Hf₂ReZn (space group #225), (111) slab / GGA-PBEsol / work function: 3.70 eV
Ba₂PtGaO₆ (space group #166) / r²SCAN / log moment slope with log volume: 0.09 / hydrostatic bulk modulus: 127 GPa
PdF4, sheet / r2SCAN+rVV10 / computed gap between filled and empty levels: 0.000 eV
CrVO4-type FeVO₄, at T = 600 K / r2SCAN+U / lattice thermal conductivity (a): 6.2 W/(m K) / lattice thermal conductivity (b): 4.7 W/(m K) / lattice thermal conductivity (c): 4.7 W/(m K)
BiCo₂O₆ (space group #162) / r2SCAN+U / volume: 10.2 Å³/atom
K₃Ce₂NpN₆ (space group #12) / r²SCAN / energy of formation: -1.03 eV/atom
Ca₃Pt₂P₄ (space group #12) / r²SCAN / volume: 19.4 Å³/atom
Sr₂MnTaO₆ (space group #12) / r2SCAN+U shifted to the HSE06 gap / refractive index at long wavelengths: 2.07 / electronic permittivity: 4.27 / refractive index at 589 nm: 2.13 / birefringence at 589 nm: 0.160
VOCl (space group Pmmn) / HSE06 / computed layer band gap: 3.07 eV
Ag₅Te₂Se₂ (space group #12) / r2SCAN+rVV10 / electrons per atom (filled shells, Se 4p): 4.8 / band centre from the Fermi level (filled shells, Se 4p): -2.85 eV
ullmannite-type IrSbSe (space group P213), self-trapped electron / r²SCAN (remark: no self-trapped carrier was found) / trapping energy: 0.00 eV
CrRh₂Te₄ (space group #12), -2% biaxial strain parallel to (100) / GGA-PBEsol / net moment: 0.39 μB/atom
Li₃MnPu₂S₆ (space group #12) / r²SCAN / nearest neighbours (Mn–S): 2.65 Å / nearest neighbours (Li–S): 2.67 Å / nearest neighbours (Pu–S): 2.72 Å
K₂CdCr₂O₈·2H₂O (space group #2), mobile holes (h⁺) / HSE06+SOC / Seebeck coefficient at 600 K (doping 1e+18 per cm³): 719 μV/K / Seebeck coefficient at 600 K (doping 1e+19 per cm³): 520 μV/K / Seebeck coefficient at 600 K (doping 1e+20 per cm³): 324 μV/K / Seebeck coefficient at 600 K (doping 1e+21 per cm³): 138 μV/K
MgCdSnS₃ (space group #156), -0.5% biaxial strain parallel to (112̄0) / PET-OMat-S (machine-learned potential) / lowest optical phonon at the zone centre (negative if imaginary): 59.36 cm⁻¹
FePt₂Ni (space group #123), -0.5% biaxial strain parallel to (001) / HSE03 / lowest optical phonon at the zone centre (negative if imaginary): 103.8 cm⁻¹
CuCo₅O₈ (space group #166) / r2SCAN+U shifted to the HSE06 gap / refractive index at 589 nm (across c): 2.98 / refractive index at 589 nm (along c): 3.10
Si(100)–Ti₃Ga interface / r2SCAN with HSE06 band edges (remark: this method failed its lab check) / electron barrier: 0.37 eV / hole barrier: 0.75 eV
cubic PbMnO₃ / r2SCAN+U / interband ε2 (0.5 eV): 20 / interband ε2 (0.75 eV): 9.9 / interband ε2 (1 eV): 6.6 / interband ε2 (1.25 eV): 9.8 / interband ε2 (1.5 eV): 3.7 / interband ε2 (2 eV): 2.6
RhPt₂Al₄ (space group #166) / GGA-PBEsol / volume: 15.0 Å³/atom
Ca2PtO4 (space group Cmmm), electrons / HSE06+SOC / Seebeck coefficient at 600 K (doping 1e+18 per cm³): -750 μV/K / Seebeck coefficient at 600 K (doping 1e+19 per cm³): -552 μV/K / Seebeck coefficient at 600 K (doping 1e+20 per cm³): -355 μV/K / Seebeck coefficient at 600 K (doping 1e+21 per cm³): -168 μV/K
LaNiIrGa2 (space group P4/nmm) / r²SCAN / reflectance (450 nm): 52 % / reflectance (550 nm): 59 % / reflectance (633 nm): 53 % / reflectance (650 nm): 51 %
Nb4GaC3 (space group P63/mmc), (10-10) surface, ending in Ga (out of Nb2GaC2) over 2 Nb (out of Nb4C2), 2 C (out of Nb2GaC2), Nb2Ga (out of Nb2GaC2), Nb2C2 (out of Nb4C2), Nb2C2 (out of Nb2GaC2) and Nb2GaC2 / r²SCAN / tensile surface stress averaged over directions: 3.8 N/m
CaLaNS (space group R3m) / r2SCAN shifted to the HSE06 gap / refractive index at 589 nm (across c): 2.60 / refractive index at 589 nm (along c): 2.51